Within r2SCAN+rVV10, lead bismuth telluride (PbBiTe₃) in R3̄ is found to have a unit cell volume (hexagonal axes, Z = 6) of 1087 Å³. Within DFT (r2SCAN), cadmium mercury sulfide (CdHgS₂) in R3̄m is found to have a cell volume (hexagonal axes) of 248.6 Å³ and a number of formula units Z of 3. Mg₂Zn₃SSe₄ in Imm2 was studied in DFT (PBEsol), where its cell volume V (20 atoms) equals 462.1 Å³. Within DFT (r2SCAN), the Ba-Fe-Al compound BaFe₂Al₉ in P6/mmm is found to have a unit cell volume (Z = 1) of 216.5 Å³ and a volume per atom of 18.04 Å³. Within r2SCAN+rVV10, sodium thorium selenide (Na₄ThSe₄) in C2/m is found to have a cell volume V (Z = 2) of 532.3 Å³. Within GFN1-xTB (tight binding), V2TiSiC4 in P3m1 is found to have a conventional cell volume of 88.16 Å³, a number of atoms in the cell of 8 and a volume per atom of 11.02 Å³. Nb₂CAs MAX phase was studied in DFT (PBEsol), where its conventional cell volume equals 112.2 Å³ and its number of atoms in the cell equals 8. Within r2SCAN+D3(BJ), indium gallium aluminum selenide (InGaAl₂Se₆) in Cm is found to have a unit-cell volume (20 atoms) of 487.6 Å³. the Ti-Cu-Sn compound TiCu₂Sn in P4/mmm was studied in OFR2, where its volume of the unit cell (4 atoms) equals 60.34 Å³. cadmium zinc telluride (CdZn₃Te₄) in Amm2 was studied in DFT (PBE), where its unit-cell volume equals 494.5 Å³, its number of formula units Z equals 2 and its volume per atom equals 30.90 Å³. Within WC, the Hf-Bi compound Hf₃Bi in Pm3̄n is found to have a unit-cell volume of 175.9 Å³ and a number of formula units Z of 2. Within DFT (PBEsol), H3Cu2O3I in R-3m (remark: doubtful) is found to have a unit cell volume (hexagonal axes, Z = 6) of 629.7 Å³ and a volume per atom of 11.66 Å³. the Ni-Au compound Ni₇Au₂ in P6̄2m was studied in hybrid DFT (HSE06) (remark: doubtful), where its unit cell volume (Z = 1) equals 120.5 Å³. Within vdW-DF, gold dioxide in Cmcm is found to have a cell volume V (12 atoms) of 178.4 Å³. the Ba-Au-Bi compound BaAu₂Bi₂ in P2₁/m was studied in PET-OMat-S (machine-learned potential), where its unit cell volume equals 298.0 Å³ and its number of atoms in the cell equals 10. YNb4Fe6Be2 in P6/mmm was studied in DFT (r2SCAN), where its unit cell volume equals 183.3 Å³ and its number of atoms in the cell equals 13. Within hybrid DFT (HSE06), scandium ruthenium cobalt carbide (ScRuCo₂C) in P4/mmm (remark: doubtful) is found to have a unit cell volume of 60.64 Å³ and a number of formula units Z of 1. CuSnAs2 in I-42d was studied in hybrid DFT (HSE06), where its unit cell volume equals 383.4 Å³, its number of formula units Z equals 4 and its volume per atom equals 23.96 Å³. Within DFT (r2SCAN), beryllium zinc cadmium telluride (BeZnCdTe₃) in Cc is found to have a conventional cell volume of 679.8 Å³ and a number of formula units Z of 4. Within MACE-MPA-0 (machine-learned potential), magnesium zinc oxide (MgZnO₂) in Cm is found to have a cell volume V of 392.2 Å³ and a number of formula units Z of 8. the Sc-Zr-In compound ScZr₄In in Cmmm was studied in vdW-DF3-opt2, where its unit cell volume (Z = 2) equals 268.0 Å³. BaZnGe₂S₆ in P1 was studied in r2SCANh, where its unit cell volume equals 235.4 Å³ and its number of atoms in the cell equals 10. Within DFT (PBEsol), Sc3MnC4 in Immm is found to have a cell volume V of 174.4 Å³ and a number of formula units Z of 2. tetragonal molybdenum digermanide was studied in DFT (PBEsol), where its unit cell volume (Z = 2) equals 89.01 Å³. Within r2SCAN+rVV10, AgInPo₂ in I4̄2d is found to have a volume of the conventional unit cell of 585.8 Å³ and a number of formula units Z of 4. Within MACE-MPA-0 (machine-learned potential), Cd₄MgS₃Te₂ in I4mm is found to have a volume of the unit cell of 490.3 Å³ and a number of atoms in the cell of 20. nickel palladium fluoride (NiPdF₆) in R3̄ was studied in r2SCAN+U, where its volume of the unit cell (hexagonal axes, Z = 3) equals 281.3 Å³. Within DFT (PBEsol), CuAuCdSiTe₄ in I4̄ is found to have a unit cell volume of 458.2 Å³ and a number of atoms in the cell of 16. TaIr5 in P2/m was studied in DFT (PBEsol), where its cell volume V equals 86.90 Å³, its number of atoms in the cell equals 6 and its volume per atom equals 14.48 Å³. Within DFT (PBE), SnGeBi₂Sb₂Te₈ in P2 is found to have a unit cell volume of 489.7 Å³, a number of formula units Z of 1 and a volume per atom of 34.98 Å³. Within r2SCAN-L, MnP-type PdSi in Pnma is found to have a unit cell volume of 120.1 Å³ and a number of atoms in the cell of 8. Ag₂TeS₂Se in Cmc2₁ was studied in PET-OMAD-S (machine-learned potential), where its unit cell volume equals 616.3 Å³ and its number of formula units Z equals 4.